Mg7In4Sn in P-3m1 by DFT-r2SCAN → conventional cell volume 280.6 Å³, number of atoms in the cell 12
CdBe2ZnS4 in P3m1 by DFT (LDA) → cell volume V 138.3 Å³, number of formula units Z 1, volume per atom 17.29 Å³
YNiH3 in Cmcm by DFT-r2SCAN → cell volume 186.0 Å³, number of atoms in the cell 20, volume per atom 9.300 Å³
Y4C3 in I-43d by r2SCAN+rVV10 → unit cell volume (Z = 4) 483.3 Å³, volume per atom 17.26 Å³
Ba3GeO5 in I4/mcm by DFT-r2SCAN → cell volume V 623.5 Å³, number of atoms in the cell 36
Mo6SnPb in Pm-3 by PET-OMAD-S (machine-learned potential) → volume of the conventional unit cell (Z = 1) 132.0 Å³
Mg4ZnS5 in R3m by AM05 → volume of the unit cell (hexagonal axes, 30 atoms) 661.3 Å³, volume per atom 22.04 Å³
Cs2TlGaSe6 in Cm by PET-OMat-S (machine-learned potential) → unit cell volume (20 atoms) 730.8 Å³